Computed values

At the PET-MAD-S 1.6+D3(BJ) (machine-learned potential) level, Fr<sub>2</sub>SnH<sub>6</sub> in P-3m1, trigonal shows a min. optical phonon freq. at Γ (imag. as negative) of 41.69 cm⁻¹.

According to r2SCAN, CaMg5Zn2 in Immm has a principal EFG component V<sub>zz</sub> at the Ca site of 1.80 ×10²¹ V/m², an asymmetry parameter η of the Ca EFG tensor of 0.20, a magnitude of the Ca quadrupole coupling constant of 1.78 MHz, a Ca NQR frequency ν<sub>NQR</sub> (highest line) of 0.380 MHz, a principal EFG component V<sub>zz</sub> at the Zn site of 3.49 ×10²¹ V/m² and an asymmetry parameter η of the Zn EFG tensor of 0.17.

According to r2SCAN+rVV10, a-As<sub>28</sub>Ge<sub>21</sub>S<sub>30</sub>Te<sub>21</sub> (remark: a learned potential made the glass) has a mass per unit volume of 4.202 g cm⁻³, an elastic modulus (E) of 21.177 GPa, a mean coordination of 2.700, a mean bond length of 2.430 Å and a formation energy per atom of -0.058 eV/atom.

At the r2SCAN+rVV10 level, Cs<sub>2</sub>PrSmS<sub>4</sub> in P2/m, monoclinic shows a shortest Sm–S bond length of 2.83 Å, a shortest Pr–S bond length of 2.88 Å and a shortest Cs–S bond length of 3.47 Å.

According to PBEsol, monoclinic AlAs₄Ga₁₀InP₈ in Cm has a crystal density of 4.487 g cm⁻³, an average nearest-neighbor distance ⟨d<sub>NN</sub>⟩ of 2.377 Å, a lattice parameter along the a axis of 39.04 Å, a b-axis lattice constant of 3.932 Å, a lattice parameter c of 6.786 Å and a cell angle beta (conventional cell) of 99.90 deg.

At the PET-MAD-S 1.6 (machine-learned potential) level, NaBrF<sub>2</sub> in P6<sub>3</sub>/mmc, hexagonal (-1% uniaxial strain parallel to [0001]) shows an average volume per atom of 18.1 Å^3/atom.

At the r2SCAN+rVV10 level, CsYIn<sub>2</sub>Cl<sub>6</sub> in R3, rhombohedral shows an ab-plane hole mass of 3.9 m_e and a m*<sub>h</sub>,∥c of 9.1 m_e.

At the HSE06 + spin-orbit coupling level, conduction electrons in Sr<sub>4</sub>SbPO in I4mm, tetragonal shows a S at carrier concentration 1e+18 cm⁻³ and T = 600 K of -445 μV/K, a S at carrier concentration 1e+19 cm⁻³ and T = 600 K of -253 μV/K and a S at carrier concentration 1e+20 cm⁻³ and T = 600 K of -98 μV/K.

At the r2SCAN+rVV10 level, BaHfSe3 in C2221 shows a Ba 5d PDOS at E<sub>F</sub> (states/eV/Ba atom) of 0.001, a Hf 5d PDOS at E<sub>F</sub> (states/eV/Hf atom) of 0.011 and a Se 4p PDOS at E<sub>F</sub> (states/eV/Se atom) of 0.020.

At the r2SCAN level, pyrochlore europium stannate shows a width of the fully spin-polarized energy window below the VBM of 0.38 eV and an energy of the other spin channel's band edge above the conduction band minimum of 2.90 eV.

At the r2SCAN level, Mn6N in P-31m (-1.6% biaxial strain in the (0001) plane) shows an out-of-plane strain ε<sub>⊥</sub> for the (0001) orientation of 1.421 %.

According to r2SCAN, a neutral Th monovacancy (VTh) in Th<sub>7</sub>Os<sub>3</sub> in P6<sub>3</sub>mc, hexagonal (6c site (0.46, 0.54, 0.52), under Th-rich conditions) has a formation energy E<sub>f</sub> of 2.48 eV.

At the r2SCAN level, La2NiCu5 in Cmcm shows a n(La 5d) per atom summed over filled states of 2.5, an E<sub>F</sub>-referenced center of mass of the occupied La 5d partial DOS of -2.48 eV, a n(La 4f) per atom summed over filled states of 0.2, an E<sub>F</sub>-referenced center of mass of the occupied La 4f partial DOS of -1.88 eV, a n(Ni 3d) per atom summed over filled states of 8.9 and an E<sub>F</sub>-referenced center of mass of the occupied Ni 3d partial DOS of -1.47 eV.

At the r2SCAN+rVV10 level, C<sub>20</sub>H<sub>20</sub>Cu<sub>5</sub>N<sub>6</sub>O<sub>14</sub> in P-1, triclinic shows a G of 11.2 GPa, an elastic modulus (E) of 28.8 GPa, a Poisson's ratio ν of 0.28, a crystal density of 2.38 g cm⁻³, a K of 19.0 GPa and a universal anisotropy index A^U of 4.4.

According to HSE06+D3(BJ), an ultrathin sheet of LuHCl in R-3m, rhombohedral (1-layer-thick film) has a DOS within ~0.2 eV of E<sub>F</sub> of 0.113 states/eV per atom.

According to HSE06 + spin-orbit coupling, holes in BaBe2(BO3)2 in Fddd has a maximum S²σ/τ at 300 K of 13 ×10¹⁰ W/(m K² s), a maximum S²σ/τ at 600 K of 27 ×10¹⁰ W/(m K² s) and a maximum S²σ/τ at 900 K of 31 ×10¹⁰ W/(m K² s).

At the r2SCAN+U level, BaNbV<sub>2</sub>O<sub>8</sub> in C2/m, monoclinic shows a current spin polarization of 100 %.

According to r2SCAN, orthorhombic In₃DyO₆ in Ibca, No. 73 has a crystal density of 7.38 g cm⁻³.

According to r2SCAN+rVV10, cubic SiC<sub>2</sub>N<sub>4</sub>(100) grown on cubic Ge(100), coincidence cell 2 has a work per unit area to separate the interface into two free surfaces of 0.641 J/m2, a minimum distance across the interface d<sub>min</sub> of 1.89 Å and an interfacial dipole of 0.468 eV.

At the r2SCAN level, aluminum selenate in P2<sub>1</sub>3, cubic shows a crystal density of 3.41 g cm⁻³, a ΔE vs. competing phases of 30 meV/atom and a cohesive energy of the solid of 4.24 eV/atom. In the lab, Al2(SeO4)3 (rhombohedral, R-3) shows a density of 3.62 g/cm³ (powder, X-ray density).

At the r2SCAN+U level, MnSnSb<sub>2</sub>O<sub>8</sub> in Cmmm, orthorhombic shows a Mn-projected mean phonon frequency of 213 cm⁻¹, a Sn-projected mean phonon frequency of 209 cm⁻¹, a Sb-projected mean phonon frequency of 232 cm⁻¹ and an O-projected mean phonon frequency of 455 cm⁻¹.

At the r2SCAN+rVV10 level, HgZnSn<sub>2</sub>Sb<sub>4</sub> in I-4, tetragonal shows a formation enthalpy of -0.02 eV/atom.

According to r2SCAN+rVV10, C<sub>14</sub>H<sub>15</sub>BrN<sub>2</sub>O in P-1, triclinic has an energy above the hull (EAH) of 207 meV/atom, a cohesive energy of the solid of 4.86 eV/atom and a crystal density of 1.67 g cm⁻³.

According to r2SCAN, ZrTaGa in Fmmm, orthorhombic has a calculated E<sub>g</sub>^SOC of 0.00 eV.

According to r2SCAN, MnV<sub>3</sub>N<sub>4</sub> in Pm-3m, cubic (remark: the magnetic order is undecided) has a largest local moment of 3.11 μB, a μ_0M_s of 0.00 T, an abs((N_↑ − N_↓)/(N_↑ + N_↓)) at E<sub>F</sub> of 0.00 % and a FM stabilisation energy against the most favourable competing order of -94 meV per magnetic atom.

According to r2SCAN, YMgNi in P-62m, hexagonal has an average Bader volume per Y atom of 17.6 Å3, an average Bader volume per Mg atom of 8.2 Å3 and an average Bader volume per Ni atom of 34.3 Å3.

At the revPBE level, inverse Heusler Fe<sub>2</sub>CoGa shows a lattice parameter along the a axis of 5.777 Å.

At the r2SCAN level, C14 Laves phase TbTc<sub>2</sub> shows an unscreened Drude plasma energy of 3.92 eV, a lowest bare plasma energy over all polarisations of 3.77 eV, a lowest plasmon energy of 10.25 eV, a plasmonic quality factor −ε<sub>1</sub>/ε<sub>2</sub> at 633 nm of 0.24, a solar absorptance of an opaque sample of 32 % and a light transmittance τ<sub>v</sub> of a 10 nm layer of 15 %.

According to r2SCAN, SrPt<sub>2</sub>Al<sub>3</sub> in C2/m, monoclinic has an imaginary part of the interband dielectric function at 3 eV of 6.1 and an imaginary part of the interband dielectric function at 5 eV of 6.2.

According to r2SCAN, tetragonal Pd₆VHf in P4/mmm, No. 123 has a lightness (L*) of 83, a color coordinate a* of 0.00, a b* of -3 and a C* of 3.

At the r2SCAN+D3(BJ) level, AsSbSeTe2 in C2/m (remark: doubtful) shows a hole effective mass m<sub>h</sub>* harmonically averaged over directions of 0.282 m_e.

At the r2SCAN+D4 level, La<sub>2</sub>PtAuBi<sub>2</sub> in P-3m1, trigonal shows a bulk elastic modulus of 76 GPa.